First-principles data

compound  symmetry  case  theory  remark  result
K₂CrH₂F₈  P2₁/c  -  r2SCAN+U  -  mean electron effective mass 38.00 electron masses
Ni2Cu3Al3  P-62m  -  MS-B86bl  doubtful: the k-mesh, or the interpolation on it, may be too coarse  density of states within about 0.2 eV of the Fermi level 0.284 states/eV per atom
BiAm₃Ru₄O₁₄  R-3m  -  DFT (r2SCAN)  -  volume 12 Å³ per atom
Gd₂HgO₄(010) surface  C2/m  atoms: as cut  r2SCAN+rVV10  -  surface semilocal ionisation energy 4.92 eV; surface semilocal electron affinity 2.24 eV
CuCrO2  R-3m  -  r2SCAN+U  -  energy above hull 0.0 meV/atom; density 5.62 g/cm³
ZnO  -  neutral O vacancy (VO), O-rich limit  DFT (r2SCAN)  -  unrelaxed formation energy 4.50 eV; change of net moment 0.0 μB
Ag₂MoCl₆  R-3  -  hybrid DFT (HSE06)  -  calculated least direct gap 1.06 eV
RhAsP  P2₁  -  DFT (r2SCAN)  -  shear modulus 104 GPa; Young's modulus 257 GPa; Poisson ratio 0.24; density 7.11 g/cm³; hydrostatic bulk modulus 161 GPa; universal anisotropy index 0.56
La3Ag2Au  P4/mmm  -  DFT (r2SCAN)  -  width of hyperbolic range 0.00 eV; mean interband ε2 from 800 to 2500 nm 23
cubic Sc2O3  Ia-3  vacancy of Sc next to interstitial H  hybrid DFT (HSE06)  -  transition level above valence band (0/-2) 1.50 eV; transition level below conduction band (0/-2) 4.20 eV; transition level above valence band (-2/-4) 5.16 eV; transition level below conduction band (-2/-4) 0.53 eV
BaGa  R-3m  -  r2SCAN+rVV10  metallic, and in good metals electrons carry most of the heat  electronic thermal conductivity by Wiedemann Franz at 300 K (PBEsol) 8.1 W/(m K); bulk over shear modulus 2.12; longitudinal sound speed 2.73 km/s; transverse sound speed 1.47 km/s; mean sound speed 1.64 km/s; Debye temperature 144 K; minimum lattice thermal conductivity 0.28 W/(m K)
Na₃Co(CO₃)(PO₄)  P2₁  -  r2SCAN+U  -  formation energy -2.1 eV per atom
TiCoPd₂  P4mm  double counting: fixed, bands: pbesol, kelvin: 600  PBEsol+DMFT at 600 K with a fixed double counting  -  magnetic ions' share of the states at the poorer edge of the gap by DMFT, taken as 0 if there is no gap or a wide band sets it 0.00 %
ScZr₃In₄  P4/mmm  -  DFT (r2SCAN)  -  log moment slope with log volume 1.04; hydrostatic bulk modulus 92.7 GPa
SrYGa₃O₇  Cmm2  -  DFT (r2SCAN)  -  gap slope with pressure 21.0 meV/GPa; calculated gap slope with log volume -2.21 eV; calculated least direct gap slope with log volume -2.21 eV; hydrostatic bulk modulus 105 GPa
Ba₃Pd₂As₄  C2/m  -  r2SCAN+rVV10  -  interband ε2 (3 eV) 8.9; interband ε2 (5 eV) 6.4
Ba₂SmInSe₅  Cmc2₁  -  r2SCAN+rVV10 and r2SCAN  -  elastic constant (C11) 88.9 GPa; elastic constant (C12) 24.1 GPa; elastic constant (C13) 32.4 GPa; elastic constant (C22) 53.3 GPa; elastic constant (C23) 28.0 GPa; elastic constant (C33) 59.2 GPa
HfTi₂C₂  R-3m  -  DFT (r2SCAN)  -  density of states within about 0.2 eV of the Fermi level 0.571 states/eV per atom; Drude plasma energy (mean over directions) 3.292 eV; Drude plasma energy (in the basal plane) 3.508 eV; Drude plasma energy (along c) 2.809 eV; resistivity times mean free path, ρλ (mean over directions) 16.52 10⁻¹⁶ Ω m²; resistivity times mean free path, ρλ (in the basal plane) 14.77 10⁻¹⁶ Ω m²
Nb₂Mo₄Al₃C₃  C2/c  -  DFT (r2SCAN)  -  mean Bader charge (Nb) 1.15 e; mean Bader charge (Mo) 0.27 e; mean Bader charge (Al) 0.44 e; mean Bader charge (C) -1.56 e
Ba₂Ni₂Cu  P-3m1  -  DFT (r2SCAN)  -  lowest plasma frequency of any direction 2.44 eV; highest plasma frequency of any direction 3.28 eV; plasma frequency along a 3.28 eV; plasma frequency along b 3.28 eV; plasma frequency along c 2.44 eV; root-mean-square Fermi velocity 4.14 10⁵ m/s
Zr₂Al₂O₇ glass  -  Ti-on-Zr substitution (TiZr), mean across sites  hybrid DFT (HSE06)  this method failed its lab check; a learned potential made the glass  transition level above valence band (0/-1) 3.57 eV; transition level below conduction band (0/-1) 1.71 eV
Fm-3m LiBr(110) on Pmc21 AlGaN2(100) [wurtzite (11-20)]  -  -  r2SCAN+rVV10  -  work of separation 0.87 J/m²; shortest distance across 1.91 Å; interface dipole -0.53 eV
Fe3ZnAl4  P4/mmm  -  DFT (r2SCAN)  -  mean Bader basin volume (Fe) 16.6 Å³; mean Bader basin volume (Zn) 15.4 Å³; mean Bader basin volume (Al) 10.0 Å³
Zr₃NiO  Cmcm  -  DFT (r2SCAN)  -  density 7.21 g/cm³; energy above competing phases -25 meV/atom; cohesive energy 6.31 eV/atom; states at Fermi level 0.63 per eV per atom